DFT results

r2SCANh predicts that La2AlN3 [C2/c, #15] has a net moment per formula unit of 0.00 μB.
r2SCAN+rVV10 gives SnBiSb2 [R-3m] a net moment of 0.00 μB/formula unit.
DFT-r2SCAN predicts that CdAlSbTe [Pmn21] has a magnetic moment of 0.00 μB/formula unit.
DFT-r2SCAN gives Zn2Pt3O8 [P4332, #212] a magnetic moment per formula unit of 0.00 μB.
r2SCAN+U predicts that Y5Co2O12 [P1, #1] has a magnetic moment of 0.00 μB per formula unit.
DFT (LDA) gives Co2IrPtAl12 [Pm, #6] (remark: another spin order may be lower) a magnetic moment per formula unit of 1.77 μB.
r2SCAN+rVV10 predicts that Cu3PdSbSe5 [P21, #4] has a magnetic moment per formula unit of 0.00 μB.
DFT-r2SCAN predicts that HfFeCo [Imma, #74] has a magnetic moment per formula unit of 2.91 μB.
DFT-PBE predicts that Ta3Ru4Rh2B6 [P1, #1] has a net magnetic moment of 0.00 μB per formula unit.
DFT-r2SCAN gives Y3Pd12Cu [P4/mmm] a magnetic moment of 0.31 μB/formula unit.
r2SCAN+rVV10 predicts that ThSc2Co [Cmcm] has a total spin moment of 0.00 μB per formula unit.
DFT-r2SCAN gives GdRuGe [Pnma, #62] a magnetic moment per formula unit of 7.31 μB.